DD-RSH-CAM run on Ag2SnTe2S (Cmc21) finished: bandgap calculated with the DD-RSH-CAM functional = 0.84 eV